DFT results

PET-OMat-S (machine-learned potential) gives orthorhombic perovskite CaVO3 a conventional cell volume (20 atoms) of 225.1 Å³. PBEsol predicts that NbTiN2 (space group P4/mmm, #123) has a conventional cell volume (4 atoms) of 39.80 Å³ and a volume per atom of 9.950 Å³. PBEsol predicts that LuY2Co (space group Pnma, #62) has a conventional cell volume (Z = 4) of 383.0 Å³. r²SCAN predicts that Pt11In5 (space group P2/m, #10) has a conventional cell volume (Z = 1) of 264.5 Å³.